Compound  Space group  Method  Plasma frequency [eV]  Rms Fermi velocity [×10⁵ m/s]  Resistivity times mean free path [×10⁻¹⁶ Ω m²]  Lowest plasma frequency [eV]  Highest plasma frequency [eV]  Resistivity times mean free path along best axis [×10⁻¹⁶ Ω m²]  experiment
AuIrZr4  P4/mmm, #123  DFT (r2SCAN)  3.62  4.05  16.9  2.47  4.08  13.4  -
Pd4Sr3Zn2  C2/m, #12  DFT (r2SCAN)  3.86  6.24  21.5  3.16  4.56  15.9  -
In3Y2  Fdd2, #43  DFT (r2SCAN)  2.91  3.53  22.2  2.27  3.21  17.7  -
hcp Au  P6_3/mmc, #194  DFT (r2SCAN)  9.16  14.3  8.42  9.13  9.17  8.23  Au (Fm-3m): plasma energy 8.7 eV
SrIr2Al10  Cmcm  DFT (r2SCAN)  2.56  5.55  43.6  2.41  2.72  40.2  -
Zr4Co3  C2/m  DFT (r2SCAN)  2.30  2.28  22.9  1.83  2.95  14.9  -
Rh2SnSb  P21/m  DFT (r2SCAN)  3.59  7.15  28.2  2.55  4.86  15.8  -
HfZn3  Cmcm, #63  DFT (r2SCAN)  4.75  6.30  14.6  3.88  5.50  11.8  -